At the r2SCAN with spin–orbit coupling level, holes in TeO2 [P-1] shows a Seebeck coefficient S at T = 600 K and doping concentration 1e+18 cm⁻³ of 762 μV/K, a Seebeck coefficient S at T = 600 K and doping concentration 1e+19 cm⁻³ of 564 μV/K, a Seebeck coefficient S at T = 600 K and doping concentration 1e+20 cm⁻³ of 365 μV/K and a Seebeck coefficient S at T = 600 K and doping concentration 1e+21 cm⁻³ of 164 μV/K.